First-principles data

orthorhombic CaSn4Te5 [Immm, no. 71], electron carriers / HSE06+SOC / Seebeck coefficient (1e+18 cm⁻³ doping, 600 K) -441 μV K⁻¹ / Seebeck coefficient (1e+19 cm⁻³ doping, 600 K) -306 μV K⁻¹ / Seebeck coefficient (1e+20 cm⁻³ doping, 600 K) -154 μV K⁻¹ / Seebeck coefficient (1e+21 cm⁻³ doping, 600 K) -83 μV K⁻¹
hexagonal Zn4In2O7 [P6_3/mmc, no. 194], hole-type charge carriers / r²SCAN+SOC (remark: The undoped crystal's own electrons and holes change the coefficient by 10 μV/K or more up to 10¹⁸ per cm³ at 900 K, and the second set's often at heavier doping and lower temperature too. Those values hang on the gap, and on giving electrons and holes the same relaxation time. r2SCAN usually makes a gap too narrow) / Seebeck coefficient (1e+18 cm⁻³ doping, 600 K) 780 μV K⁻¹ / Seebeck coefficient (1e+19 cm⁻³ doping, 600 K) 581 μV K⁻¹ / Seebeck coefficient (1e+20 cm⁻³ doping, 600 K) 384 μV K⁻¹ / Seebeck coefficient (1e+21 cm⁻³ doping, 600 K) 196 μV K⁻¹
triclinic K2CdCr2O8·2H2O [P-1, no. 2], electron carriers / r²SCAN+SOC / Seebeck coefficient (1e+18 cm⁻³ doping, 600 K) -771 μV K⁻¹ / Seebeck coefficient (1e+19 cm⁻³ doping, 600 K) -572 μV K⁻¹ / Seebeck coefficient (1e+20 cm⁻³ doping, 600 K) -374 μV K⁻¹ / Seebeck coefficient (1e+21 cm⁻³ doping, 600 K) -176 μV K⁻¹
SrCuSbOSe2 [P21/m], electrons / r²SCAN+SOC (remark: The undoped crystal's own electrons and holes change the coefficient by 10 μV/K or more up to 10¹⁸ per cm³ at 900 K, and the second set's often at heavier doping and lower temperature too. Those values hang on the gap, and on giving electrons and holes the same relaxation time. r2SCAN usually makes a gap too narrow. HSE06 gives these bands a gap of 1.78 eV) / Seebeck coefficient (1e+18 cm⁻³ doping, 600 K) -586 μV K⁻¹ / Seebeck coefficient (1e+19 cm⁻³ doping, 600 K) -388 μV K⁻¹ / Seebeck coefficient (1e+20 cm⁻³ doping, 600 K) -194 μV K⁻¹ / Seebeck coefficient (1e+21 cm⁻³ doping, 600 K) -47 μV K⁻¹
cubic Tl3NbS4 [I-43m, no. 217], hole-type charge carriers / HSE06+SOC / Seebeck coefficient (1e+18 cm⁻³ doping, 600 K) 731 μV K⁻¹ / Seebeck coefficient (1e+19 cm⁻³ doping, 600 K) 533 μV K⁻¹ / Seebeck coefficient (1e+20 cm⁻³ doping, 600 K) 336 μV K⁻¹ / Seebeck coefficient (1e+21 cm⁻³ doping, 600 K) 146 μV K⁻¹
layered antiperovskite Li7O2Br3 [I4/mmm, no. 139], hole-type charge carriers / r²SCAN+SOC / Seebeck coefficient (1e+18 cm⁻³ doping, 600 K) 797 μV K⁻¹ / Seebeck coefficient (1e+19 cm⁻³ doping, 600 K) 599 μV K⁻¹ / Seebeck coefficient (1e+20 cm⁻³ doping, 600 K) 401 μV K⁻¹ / Seebeck coefficient (1e+21 cm⁻³ doping, 600 K) 211 μV K⁻¹
cubic CaMgNiH4 [P2_13, no. 198], electron carriers / r²SCAN+SOC / Seebeck coefficient (1e+18 cm⁻³ doping, 600 K) -812 μV K⁻¹ / Seebeck coefficient (1e+19 cm⁻³ doping, 600 K) -613 μV K⁻¹ / Seebeck coefficient (1e+20 cm⁻³ doping, 600 K) -415 μV K⁻¹ / Seebeck coefficient (1e+21 cm⁻³ doping, 600 K) -220 μV K⁻¹
orthorhombic Cu2MgSiSe4 [Pmn2_1, no. 31], hole-type charge carriers / r²SCAN+SOC / Seebeck coefficient (1e+18 cm⁻³ doping, 600 K) 634 μV K⁻¹ / Seebeck coefficient (1e+19 cm⁻³ doping, 600 K) 437 μV K⁻¹ / Seebeck coefficient (1e+20 cm⁻³ doping, 600 K) 252 μV K⁻¹ / Seebeck coefficient (1e+21 cm⁻³ doping, 600 K) 123 μV K⁻¹